When CoOs3Al4 [Im-3m] is calculated with GGA-PBEsol, the mean linear thermal expansion coefficient at 300 K is 7.570 10⁻⁶/K, the mean Grüneisen parameter at 300 K is 1.874, the heat capacity at constant pressure at 300 K is 182.80 J/(mol K) and the entropy at 298.15 K is 212.72 J/(mol K).
As measured, GaAs (F-43m) has a linear thermal expansion coefficient of 6.05 10⁻⁶/K (zincblende, 300 K), a Grüneisen parameter of 0.75 (high-temperature value, thermal expansion), a heat capacity of 50.6 J/(mol K) (zincblende, 300 K) and a standard entropy of 64.2 J/(mol K) (298 K). When zinc-blende GaAs [F-43m] is calculated with PET-OMAD-S (machine-learned potential), the mean linear thermal expansion coefficient at 300 K is 6.388 10⁻⁶/K, the mean Grüneisen parameter at 300 K is 0.713, the heat capacity at constant pressure at 300 K is 46.88 J/(mol K) and the entropy at 298.15 K is 67.60 J/(mol K).
As measured, CdTe (F-43m) has a linear thermal expansion coefficient of 4.9 10⁻⁶/K (300 K), a Grüneisen parameter of -0.85 (limit T to 0 K, from thermal data), a heat capacity of 50.64 J/(mol K) (zincblende) and a standard entropy of 100 J/(mol K) (single crystal, 298 K). We ran GGA-PBEsol on CdTe and found that its mean linear thermal expansion coefficient at 300 K is 5.087 10⁻⁶/K, its mean Grüneisen parameter at 300 K is 0.542, its heat capacity at constant pressure at 300 K is 48.80 J/(mol K) and its entropy at 298.15 K is 94.82 J/(mol K).
When Ba4SeS3 [Pm-3m] is calculated with PET-OMAD-S (machine-learned potential), the mean linear thermal expansion coefficient at 300 K is 14.42 10⁻⁶/K, the mean Grüneisen parameter at 300 K is 1.534, the heat capacity at constant pressure at 300 K is 197.52 J/(mol K) and the entropy at 298.15 K is 336.24 J/(mol K).